Task: estimate the r²SCAN+U+rVV10 result for CuLuO₃ (space group P1̄).
Answer: magnetic moment 0.0 μB/atom

Q: What does HSEsol give for HfTa (space group Pm-3m) (-2.25% biaxial strain in the (001) plane) (remark: without LO-TO splitting)?
A: The highest optical phonon frequency at Γ is 139 cm-1.